A Zr_Mg center in MgZrN2 (space group I4_1/amd, tetragonal) (in the growth that favours it most) was studied in r²SCAN with HSE06 band edges (remark: further charges may be stable; Its formation energy is below zero at every Fermi level, so either the crystal takes up this defect in bulk, or a competing phase that would limit it isn't listed), where its ΔH_f (E_F = E_VBM + E_g/2) equals -1.91 eV. As vacancy in RhAs2 (space group P21/c) (site 4e at 0.34 0.63 0.13, in the growth that favours it most) was studied in r²SCAN with HSE06 band edges, where its ΔH_f (E_F = E_VBM + E_g/2) equals 2.44 eV. A V_O center in inverse spinel MgGa2O4 (space group Imma, orthorhombic) (site 8i at 0.24 0.25 0.0, in the growth that favours it most) was studied in r²SCAN with HSE06 band edges (remark: further charges may be stable), where its ΔH_f (E_F = E_VBM + E_g/2) equals 0.56 eV. A Si_Sb center in tetragonal double perovskite Sr2GaSbO6 (in the growth that favours it most) was studied in r²SCAN with HSE06 band edges (remark: further charges may be stable), where its ΔH_f (E_F = E_VBM + E_g/2) equals 2.94 eV. An As_P center in ZnSiAsP (space group I2_12_12_1, orthorhombic) (in the growth that favours it most) was studied in r²SCAN with HSE06 band edges, where its ΔH_f (E_F = E_VBM + E_g/2) equals 0.03 eV. Within r²SCAN with HSE06 band edges, a vanadium-on-Lu substitution in perovskite LaLuO3 (in the growth that favours it most) is found to have a ΔH_f (E_F = E_VBM + E_g/2) of 0.62 eV. Within r²SCAN with HSE06 band edges, N on O's site in NaSn2(PO4)3 (space group R-3c) (site 36f at 0.02 0.21 0.19, in the growth that favours it most) is found to have a ΔH_f (E_F = E_VBM + E_g/2) of 2.78 eV. A Zn_Mg center in MgZn2Te3 (space group Cc, monoclinic) (in the growth that favours it most) was studied in r²SCAN+rVV10 with HSE06 band edges, where its ΔH_f (E_F = E_VBM + E_g/2) equals -0.04 eV. A N_Se center in antimonselite (Sb2Se3) (site 4c at 0.24 0.25 0.23, in the growth that favours it most) was studied in r²SCAN+rVV10 with HSE06 band edges (remark: The perfect crystal gains by a distortion that a defect or a carrier set off in another calculation, so it is probably unstable at 0 K, and these numbers are for the undistorted form), where its ΔH_f (E_F = E_VBM + E_g/2) equals 3.02 eV. Cd vacancy in Mg2CdTe3 (space group Cc) (in the growth that favours it most) was studied in r²SCAN+rVV10 with HSE06 band edges, where its ΔH_f (E_F = E_VBM + E_g/2) equals 1.46 eV. Te vacancy in BaTe2 (space group I4/mcm) (in the growth that favours it most) was studied in r²SCAN+rVV10 with HSE06 band edges, where its ΔH_f (E_F = E_VBM + E_g/2) equals 0.91 eV. A H_i center in ordered ZnTe0.25Se0.75 (space group P-43m, cubic) (in the growth that favours it most) was studied in r²SCAN+rVV10 with HSE06 band edges, where its ΔH_f (E_F = E_VBM + E_g/2) equals 1.99 eV. N on Se's site in CuMg2AlSe4 (space group I-42m) (in the growth that favours it most) was studied in r²SCAN with HSE06 band edges (remark: further charges may be stable), where its ΔH_f (E_F = E_VBM + E_g/2) equals 2.22 eV. La on Ca's site in Ca2BiO2(AsO4) (space group Cmc21) (in the growth that favours it most) was studied in r²SCAN with HSE06 band edges, where its ΔH_f (E_F = E_VBM + E_g/2) equals 0.35 eV. Within r²SCAN+rVV10 with HSE06 band edges, a V_Br center in Nb3SBr7 (space group P3m1, trigonal) (site 3d at 0.5 0.5 0.23, in the growth that favours it most) (remark: further charges may be stable) is found to have a ΔH_f (E_F = E_VBM + E_g/2) of 1.28 eV. A Sb_Sn center in Ca2Sn (space group Pnma, orthorhombic) (in the growth that favours it most) was studied in r²SCAN with HSE06 band edges (remark: further charges may be stable), where its ΔH_f (E_F = E_VBM + E_g/2) equals 0.09 eV. Within r²SCAN+rVV10 with HSE06 band edges, a Sb_Sn center in Bi3InSn2Se8 (space group C2/m, monoclinic) (in the growth that favours it most) is found to have a ΔH_f (E_F = E_VBM + E_g/2) of -0.17 eV. Within r²SCAN with HSE06 band edges, a Cl_S center in LaCuS2 (space group P2_1/c, monoclinic) (site 4e at 0.42 0.12 0.72, in the growth that favours it most) (remark: further charges may be stable) is found to have a ΔH_f (E_F = E_VBM + E_g/2) of 0.86 eV. An As_Te center in InGa2Te3 (space group C2/m, monoclinic) (site 4i at 0.16 0 0.69, in the growth that favours it most) was studied in r²SCAN+rVV10 with HSE06 band edges, where its ΔH_f (E_F = E_VBM + E_g/2) equals 0.46 eV. Within r²SCAN with HSE06 band edges, a N_Te center in LaAgOTe (space group P4/nmm, tetragonal) (in the growth that favours it most) is found to have a ΔH_f (E_F = E_VBM + E_g/2) of 3.58 eV. A Cu_i center in MgCuAs (space group P4/nmm, tetragonal) (in the growth that favours it most) was studied in r²SCAN with HSE06 band edges, where its ΔH_f (E_F = E_VBM + E_g/2) equals 1.58 eV. Within r²SCAN with HSE06 band edges, interstitial Li in CdO (space group Fm-3m) (in the growth that favours it most) is found to have a ΔH_f (E_F = E_VBM + E_g/2) of 0.18 eV. Within r²SCAN with HSE06 band edges, a V_O center in Sr2In2O5 (space group C2/m, monoclinic) (site 2a at 0 0 0, in the growth that favours it most) is found to have a ΔH_f (E_F = E_VBM + E_g/2) of -0.97 eV. A V_Sb center in Ba10Bi7Sb3O30 (space group P-1, triclinic) (site 2i at 0.2 0.9 0.7, in the growth that favours it most) was studied in r²SCAN with HSE06 band edges (remark: further charges may be stable), where its ΔH_f (E_F = E_VBM + E_g/2) equals 3.49 eV.